At the the study of adsorption in HSE06+D4 (starting from r²SCAN+rVV10's structures) level, the (0001) facet of AgPd$_2$Se$_3$ [P-3m1] shows an oxygen adsorption energy E$_{ads}$ at the HSE06-D4 level of 2.56 eV, a sulfur adsorption energy E$_{ads}$ at the HSE06-D4 level of 0.65 eV and a difference in adsorption energies ΔE$_{ads}$(O) − ΔE$_{ads}$(S) from D4-corrected HSE06 of 1.911 eV.
At the r2SCAN meta-GGA level, LaNi$_4$Sn$_2$ [I4/mcm] shows an elastic shear modulus of 37.2 GPa, a Young's modulus of 102 GPa, a Poisson's coefficient ν of 0.37, a crystallographic density D$_x$ of 8.66 g cm⁻³, a bulk modulus under hydrostatic loading of 127 GPa and an A$_U$ of 1.8.
According to r²SCAN+rVV10, Ba$_3$Sr$_2$CaTe$_6$ [C2/m] has an absolute value of eQV_zz/h at the calcium nucleus of 0.268 MHz and a highest ν$_{NQR}$(Ca) of 0.057 MHz.
At the r²SCAN+rVV10 level, K$_2$PdICl$_3$ [Amm2] shows an occupation n_3p per K atom of 6.0, a mean energy of the filled potassium 3p states measured from the valence band edge of -12.84 eV, an occupation n_4d per Pd atom of 8.9, a mean energy of the filled palladium 4d states measured from the valence band edge of -2.07 eV, an occupation n_5p per I atom of 5.3 and a mean energy of the filled iodine 5p states measured from the valence band edge of -1.64 eV.